Crystal & Space group & Functional & Result \\
\hline
Ba2V3O9 & P21 & DFT (PBEsol) & volume of the conventional unit cell (Z = 2) 410.0 Å³; volume per atom 14.64 Å³ \\
Ti$_{4}$BiCa$_{2}$NaO$_{12}$ & Pm, No. 6 & r2SCANh & cell volume V 230.0 Å³; number of formula units Z 1 \\
Rb3LiPd2O4 & P2/m & DFT (r2SCAN) & unit cell volume 192.8 Å³; number of atoms in the cell 10; volume per atom 19.28 Å³ \\
Ag2ZnSiO4 & Pc & DFT (r2SCAN) & conventional cell volume (Z = 2) 207.7 Å³; volume per atom 12.98 Å³ \\
NaMnO2 & Pmmn & r2SCAN+U & cell volume V 86.24 Å³; number of formula units Z 2; volume per atom 10.78 Å³ \\
Mg2GeO4 & Fd-3m & vdW-DF-C09 & volume of the unit cell (56 atoms) 576.7 Å³ \\
cadmium magnesium telluride CdMg$_{5}$Te$_{6}$ & P3m1, No. 156 & HSEsol & volume of the conventional unit cell 397.9 Å³; number of atoms in the cell 12; volume per atom 33.16 Å³ \\
intermetallic CaNi$_{5}$ & P6/mmm, No. 191 & DFT (PBE) & cell volume (6 atoms) 83.05 Å³ \\
intermetallic CsHg$_{3}$Bi & Cmcm, No. 63 & r2SCAN+rVV10 & unit cell volume 658.4 Å³; number of atoms in the cell 20 \\
palladium gold indium antimonide PdAu$_{2}$InSb$_{2}$ & P$\bar{4}$m2, No. 115 & PET-OMat-S (machine-learned potential) & unit cell volume 142.3 Å³; number of formula units Z 1 \\
Fe2PtI8 & C2/m & r2SCAN+U+rVV10 & unit cell volume (Z = 2) 850.5 Å³ \\
zirconium palladium aluminum silicide Zr$_{3}$PdAl$_{3}$Si$_{2}$ & P$\bar{6}$2m, No. 189 & HSE12s+SOC & conventional cell volume 151.4 Å³; number of formula units Z 1 \\
HgSnSrO$_{2}$I$_{2}$ & Cm, No. 8 & DFT (PBEsol) & unit cell volume (Z = 2) 345.2 Å³ \\
potassium calcium rhodium oxide K$_{2}$CaRhO$_{4}$ & P2/m, No. 10 & DFT (r2SCAN) & volume of the unit cell 111.4 Å³; number of atoms in the cell 8 \\
intermetallic MgYCu$_{3}$Ag & R3m, No. 160 & r2SCAN-L & unit cell volume (hexagonal axes, 18 atoms) 300.3 Å³ \\
Cd2Zn4S5Se & R3m & LDA+U & volume of the conventional unit cell (hexagonal axes, 36 atoms) 729.9 Å³ \\
indium gallium scandium nitride InGaSc$_{4}$N$_{6}$ & Cm, No. 8 & DFT (PBEsol) & unit-cell volume 314.3 Å³; number of atoms in the cell 24 \\
TiPdZn6 & P4/mmm & DFT (r2SCAN) & conventional cell volume (Z = 1) 113.4 Å³ \\
Y$_{5}$Sb$_{2}$P & Pnma, No. 62 & r2SCAN+rVV10 & cell volume 837.1 Å³; number of atoms in the cell 32 \\
lutetium nickel borocarbide & I4/mmm, No. 139 & MACE-MPA-0 (machine-learned potential) & cell volume (12 atoms) 126.2 Å³; volume per atom 10.52 Å³ \\
MnAl2Si & P63/mmc & MACE-MPA-0 (machine-learned potential) & unit cell volume (8 atoms) 107.2 Å³; volume per atom 13.40 Å³ \\
lithium thioindate & R3m, No. 160 & DFT (PBEsol) & cell volume (hexagonal axes) 268.6 Å³; number of atoms in the cell 12 \\
strontium silver titanium selenide Sr$_{2}$Ag$_{2}$TiSe$_{5}$ & C2/m, No. 12 & DFT (r2SCAN) & volume of the unit cell (Z = 2) 487.8 Å³; volume per atom 24.39 Å³ \\
sodium platinum sulfide Na$_{2}$PtS$_{2}$ & Cmc2$_{1}$, No. 36 & DFT (r2SCAN) & unit cell volume 400.2 Å³; number of formula units Z 4 \\